Simulation summary

* orthorhombic RbLiCl2 in Cmcm: r2SCAN+rVV10 ⟨q_Bader⟩(Rb) 0.86 e, ⟨q_Bader⟩(Li) 0.90 e, ⟨q_Bader⟩(Cl) -0.88 e
* tetragonal tin(II) selenide (SnSe) in P4_12_12: r2SCAN+rVV10 D_calc 6.14 g/cm³, formation energy ΔEcp relative to the most competing phases 13 meV atom⁻¹, E_coh per atom 3.55 eV/atom [experiment: SnSe (Pnma): density = 6.179 g/cm³, cohesive energy = 619 kJ/mol (heats of formation)]